At the a dielectric-dependent hybrid+SOC level, the YScO3/Sr0.5Ca0.5ZrO3 interface (substrate: YScO3(001)) shows a hole barrier from the first layer into the second of 0.607 eV, a computed first layer's gap of 6.718 eV and a computed second layer's gap of 5.894 eV.
According to LDA, a sheet of Ga2SeS (space group P2/m) (2 layers) has a cleavage energy of 0.2 J/m2.
At the r2SCAN level, tetragonal HfNb3Mn4 (space group P4/mmm, tetragonal) shows a states at the Fermi level of 0.50 per eV per atom.
At the r2SCAN level, rhombohedral Cu8Al7NbO16(001) (space group R-3m, rhombohedral) shows a surface energy of 0.8 J/m2.